Simulation summary

## Pb5SnS6 [C2/m]
r2SCAN+rVV10 results
electrons per atom (filled shells, S 3p): 4.7
band centre from the valence band top (filled shells, S 3p): -3.12 eV

## CaCu2AlSi [Imm2]
r2SCAN meta-GGA results
electrons per atom (filled shells, Cu 3d): 9.8
band centre from the Fermi level (filled shells, Cu 3d): -3.24 eV
electrons per atom (filled shells, Al 3p): 2.6
band centre from the Fermi level (filled shells, Al 3p): -3.27 eV
electrons per atom (filled shells, Si 3p): 3.5
band centre from the Fermi level (filled shells, Si 3p): -2.95 eV

## SnScCuS₃ [Cmc2₁]
r2SCAN meta-GGA results
electrons per atom (filled shells, Cu 3d): 9.7
band centre from the valence band top (filled shells, Cu 3d): -2.29 eV
electrons per atom (filled shells, Sc 3d): 1.7
electrons per atom (filled shells, Sn 5s): 1.9
band centre from the valence band top (filled shells, Sn 5s): -5.79 eV
electrons per atom (filled shells, Sn 5p): 1.6

## AmCs₄O₄ [C2/m]
r2SCAN meta-GGA results
electrons per atom (filled shells, Cs 5p): 5.9
band centre from the valence band top (filled shells, Cs 5p): -9.83 eV
electrons per atom (filled shells, Am 6d): 1.4
band centre from the valence band top (filled shells, Am 6d): -3.21 eV
electrons per atom (filled shells, Am 5f): 5.9
band centre from the valence band top (filled shells, Am 5f): -1.52 eV

## Mg₂Cs₃Cl₇ [I4/mmm]
r2SCAN+rVV10 results
electrons per atom (filled shells, Cs 5p): 6.0
band centre from the valence band top (filled shells, Cs 5p): -5.77 eV
electrons per atom (filled shells, Cl 3p): 5.8
band centre from the valence band top (filled shells, Cl 3p): -1.10 eV

## Y2InSi2 [P4/mbm]
r2SCAN meta-GGA results
electrons per atom (filled shells, Y 4d): 2.2
band centre from the Fermi level (filled shells, Y 4d): -2.65 eV
electrons per atom (filled shells, In 5s): 1.1
band centre from the Fermi level (filled shells, In 5s): -6.27 eV
electrons per atom (filled shells, In 5p): 2.1
band centre from the Fermi level (filled shells, In 5p): -3.50 eV

## C₂₀H₂₂Br₂I₂N₈O₄S₂ [P1̄]
r2SCAN+rVV10 results
electrons per atom (filled shells, C 2p): 2.7
band centre from the valence band top (filled shells, C 2p): -5.26 eV
electrons per atom (filled shells, H 1s): 0.6
band centre from the valence band top (filled shells, H 1s): -6.68 eV
electrons per atom (filled shells, O 2p): 4.8
band centre from the valence band top (filled shells, O 2p): -3.56 eV

## LiCoFeO4 [Imma]
r2SCAN+U results
electrons per atom (filled shells, Co 3d): 7.2
band centre from the valence band top (filled shells, Co 3d): -2.05 eV
electrons per atom (filled shells, Fe 3d): 5.8
band centre from the valence band top (filled shells, Fe 3d): -4.04 eV
electrons per atom (filled shells, O 2p): 5.0
band centre from the valence band top (filled shells, O 2p): -3.37 eV

## Ce₄OS₆ [P6₃mc]
r2SCAN meta-GGA results
electrons per atom (filled shells, S 3p): 4.5
band centre from the Fermi level (filled shells, S 3p): -2.51 eV

## Ir₄ScSr₂Ge₃ [P4̄m2]
r2SCAN meta-GGA results
electrons per atom (filled shells, Sc 3d): 1.8
band centre from the Fermi level (filled shells, Sc 3d): -2.70 eV
electrons per atom (filled shells, Ir 5d): 8.3
band centre from the Fermi level (filled shells, Ir 5d): -2.81 eV
electrons per atom (filled shells, Ge 4s): 1.5
band centre from the Fermi level (filled shells, Ge 4s): -9.45 eV

## GaMn₄Cr [C2/m]
r2SCAN meta-GGA results
electrons per atom (filled shells, Ga 4p): 3.0
band centre from the Fermi level (filled shells, Ga 4p): -3.57 eV

## Al₅V₂Ge₅ [Cmcm]
r2SCAN meta-GGA results
electrons per atom (filled shells, Ge 4p): 3.0
band centre from the Fermi level (filled shells, Ge 4p): -3.71 eV

## Ba2Ag3Sb5 [C2/c]
r2SCAN+rVV10 results
electrons per atom (filled shells, Ba 5p): 6.0
band centre from the Fermi level (filled shells, Ba 5p): -14.11 eV
electrons per atom (filled shells, Ag 4d): 9.8
band centre from the Fermi level (filled shells, Ag 4d): -5.14 eV
electrons per atom (filled shells, Sb 5s): 1.8
band centre from the Fermi level (filled shells, Sb 5s): -9.34 eV

## Sr5Ga6 [Cmmm]
r2SCAN meta-GGA results
electrons per atom (filled shells, Ga 4s): 1.3
band centre from the Fermi level (filled shells, Ga 4s): -5.99 eV
electrons per atom (filled shells, Ga 4p): 2.8
band centre from the Fermi level (filled shells, Ga 4p): -1.63 eV

## SnPd₆Ca [P6̄m2]
r2SCAN meta-GGA results
electrons per atom (filled shells, Pd 4d): 9.5
band centre from the Fermi level (filled shells, Pd 4d): -2.48 eV
electrons per atom (filled shells, Sn 5s): 1.4
band centre from the Fermi level (filled shells, Sn 5s): -7.91 eV
electrons per atom (filled shells, Sn 5p): 2.5
band centre from the Fermi level (filled shells, Sn 5p): -3.95 eV

## Cu₂YGeSi [I4mm]
r2SCAN meta-GGA results
electrons per atom (filled shells, Y 4d): 2.2
band centre from the Fermi level (filled shells, Y 4d): -2.94 eV
electrons per atom (filled shells, Cu 3d): 9.7
band centre from the Fermi level (filled shells, Cu 3d): -3.79 eV
electrons per atom (filled shells, Ge 4s): 1.4
band centre from the Fermi level (filled shells, Ge 4s): -9.47 eV

## ScRhIn2 [Cmcm]
r2SCAN meta-GGA results
electrons per atom (filled shells, Sc 3d): 1.7
band centre from the Fermi level (filled shells, Sc 3d): -2.07 eV
electrons per atom (filled shells, Rh 4d): 8.5
band centre from the Fermi level (filled shells, Rh 4d): -2.49 eV
electrons per atom (filled shells, In 5s): 1.1
band centre from the Fermi level (filled shells, In 5s): -6.07 eV

## UBaRbI₆ [P3̄1c]
r2SCAN+U results
electrons per atom (filled shells, Rb 4p): 6.0
band centre from the valence band top (filled shells, Rb 4p): -11.25 eV
electrons per atom (filled shells, Ba 5p): 6.0
band centre from the valence band top (filled shells, Ba 5p): -13.53 eV
electrons per atom (filled shells, U 6d): 1.8
electrons per atom (filled shells, U 5f): 3.2

## SnInMg₂La [Cmcm]
r2SCAN meta-GGA results
electrons per atom (filled shells, In 5p): 2.5
band centre from the Fermi level (filled shells, In 5p): -2.01 eV
electrons per atom (filled shells, Sn 5s): 1.5
band centre from the Fermi level (filled shells, Sn 5s): -7.66 eV
electrons per atom (filled shells, Sn 5p): 3.4
band centre from the Fermi level (filled shells, Sn 5p): -2.79 eV

## Ga₂InRhSc₃Ge₂ [Amm2]
r2SCAN meta-GGA results
electrons per atom (filled shells, In 5p): 2.3
band centre from the Fermi level (filled shells, In 5p): -4.00 eV
electrons per atom (filled shells, Ga 4s): 1.1
band centre from the Fermi level (filled shells, Ga 4s): -7.44 eV
electrons per atom (filled shells, Ga 4p): 2.3
band centre from the Fermi level (filled shells, Ga 4p): -4.05 eV

## ZrAgBa₂Te₅ [Cmc2₁]
r2SCAN+rVV10 results
electrons per atom (filled shells, Te 5s): 1.8
band centre from the Fermi level (filled shells, Te 5s): -10.49 eV
electrons per atom (filled shells, Te 5p): 4.8
band centre from the Fermi level (filled shells, Te 5p): -1.98 eV

## PdMnAs [P2₁/m]
r2SCAN meta-GGA results
electrons per atom (filled shells, Mn 3d): 5.6
band centre from the Fermi level (filled shells, Mn 3d): -3.24 eV
electrons per atom (filled shells, Pd 4d): 9.3
band centre from the Fermi level (filled shells, Pd 4d): -3.15 eV
electrons per atom (filled shells, As 4s): 1.7
band centre from the Fermi level (filled shells, As 4s): -11.44 eV

## GaZn₃Y₃ [Imm2]
r2SCAN meta-GGA results
electrons per atom (filled shells, Ga 4p): 2.9
band centre from the Fermi level (filled shells, Ga 4p): -2.19 eV

## Pd₃Y₂Ca [P4/mmm]
r2SCAN meta-GGA results
electrons per atom (filled shells, Y 4d): 2.0
band centre from the Fermi level (filled shells, Y 4d): -2.51 eV
electrons per atom (filled shells, Pd 4d): 9.4
band centre from the Fermi level (filled shells, Pd 4d): -3.28 eV